{"compound": "Pr4O4Se3", "space_group": "Amm2", "method": "r2SCAN meta-GGA", "remark": "signs depend on the cell's orientation", "r51^ion [pm/V]": 4.15, "r13^ion [pm/V]": 5.74, "r33^ion [pm/V]": 0.75, "r23^ion [pm/V]": -0.09, "r42^ion [pm/V]": 0.08}
{"compound": "BiCaO3", "space_group": "R3, No. 146", "method": "r2SCAN meta-GGA", "remark": "signs depend on the cell's orientation", "r33^ion [pm/V]": 11.9, "r13^ion [pm/V]": 8.09, "r51^ion [pm/V]": 3.44, "r22^ion [pm/V]": 1.78, "r11^ion [pm/V]": 0.49, "r41^ion [pm/V]": -0.92}
{"compound": "Mg2ZnSeS2", "space_group": "Cmc21", "method": "r2SCAN meta-GGA", "remark": "signs depend on the cell's orientation", "r42^ion [pm/V]": -0.06, "r23^ion [pm/V]": -0.24, "r51^ion [pm/V]": -0.18, "r33^ion [pm/V]": 0.54, "r13^ion [pm/V]": -0.31}
{"compound": "ordered Mg0.75Zn0.25Te", "space_group": "P-43m, No. 215", "method": "r²SCAN and r²SCAN+rVV10", "remark": "signs depend on the cell's orientation", "r41^ion [pm/V]": 0.17}